Calculated properties

| crystal | space group | method | result |
|---|---|---|---|
| TaCO4 | P42/mnm | r²SCAN | cell volume 322.8 Å³; number of atoms in the cell 24 |
| Ag | Fm-3m | r²SCAN | cell volume (4 atoms) 69.24 Å³ |
| CuCoS2 | P21/m | r²SCAN | cell volume (Z = 2) 128.2 Å³; volume per atom 16.02 Å³ |
| NaBrCl4 | I4/mcm | r²SCAN | cell volume (24 atoms) 619.9 Å³ |
| NdCr(BO3)2 | R-3 | r²SCAN | cell volume (hexagonal axes) 322.8 Å³; number of atoms in the cell 30 |
| SnTe2O6 | Pa-3 | r²SCAN | cell volume (Z = 4) 615.4 Å³; volume per atom 17.10 Å³ |
| TlInPbBr2I2 | Cm | r2SCAN+rVV10 | cell volume 525.5 Å³; number of atoms in the cell 14 |
| Mg3AgSb3 | P3m1 | r2SCAN+rVV10 | cell volume 1933 Å³; number of atoms in the cell 77; volume per atom 25.11 Å³ |
| AlSe | Cmcm | HSE06+D3 | cell volume (16 atoms) 406.6 Å³ |
| Ti6Al2O | P-3m1 | LDA | cell volume (9 atoms) 127.8 Å³; volume per atom 14.20 Å³ |
| Na6Si3OS8 | P21/c | RPBE | cell volume 1756 Å³; number of atoms in the cell 72 |
| BaSrCa2Sb2O | I4mm | rSCAN | cell volume (14 atoms) 410.2 Å³ |
| MnCo2Ga3 | P4/mmm | PBEsol | cell volume (Z = 1) 71.22 Å³ |
| Sr2Ca4TeSe5 | C2 | vdW-DF-C09 | cell volume 669.9 Å³; number of formula units Z 2; volume per atom 27.91 Å³ |
| Ag5Cl3Br2 | Immm | GFN1-xTB (tight binding) | cell volume 461.8 Å³; number of formula units Z 2 |
| AgTaO3 | C2/m | PBEsol | cell volume (Z = 4) 260.0 Å³; volume per atom 13.00 Å³ |
| Sm18Si4As17 | R-3m | r²SCAN | cell volume (hexagonal axes, 117 atoms) 3007 Å³; volume per atom 25.70 Å³ |
| TiAuIn | F-43m | PBEsol | cell volume (Z = 4) 244.0 Å³ |
| MnRhB | Amm2 | r²SCAN | cell volume (Z = 14) 473.3 Å³ |
| CaIF | P4/nmm | r²SCAN | cell volume (Z = 2) 149.7 Å³; volume per atom 24.95 Å³ |
| CdZnTe2 | P3m1 | SCAN | cell volume 125.7 Å³; number of formula units Z 1 |
| Co2Pt2Al | C2/m | PBEsol | cell volume (10 atoms) 129.3 Å³ |
| Ta2W3Mo | Cmm2 | PBEsol | cell volume 194.7 Å³; number of formula units Z 2 |
| TiCr3C2N2 | C2/m | HSE06 | cell volume 134.8 Å³; number of formula units Z 2; volume per atom 8.428 Å³ |
| InSn3Sb | R-3m | r2SCAN+rVV10 | cell volume (hexagonal axes, 30 atoms) 1048 Å³ |
| Ni6InTe2 | I4mm | r²SCAN | cell volume 272.3 Å³; number of formula units Z 2 |
| La2ON | P4/mmm | r2SCAN+rVV10 | cell volume (4 atoms) 70.48 Å³ |
| Mg2Hg3S5 | R-3m | rev-vdW-DF2 | cell volume (hexagonal axes, 30 atoms) 608.6 Å³ |
| NaBiS2 | R-3m | r²SCAN | cell volume (hexagonal axes) 286.7 Å³; number of atoms in the cell 12 |
| RbCdBiF6 | P312 | PET-MAD-S 1.6 (machine-learned potential) | cell volume (Z = 1) 188.3 Å³; volume per atom 20.92 Å³ |
| LaRhTe | F-43m | r²SCAN | cell volume 306.1 Å³; number of atoms in the cell 12 |
| ScTi2InN | P4/mmm | PET-OMat-S (machine-learned potential) | cell volume (5 atoms) 79.06 Å³ |